Calculated properties

r2SCAN predicts that the point defect Nᵢ in Ba₅Ga₆O₁₄ [Cmc2₁] has a change in total magnetization of the cell upon insertion of one N atom of 1 μ_B.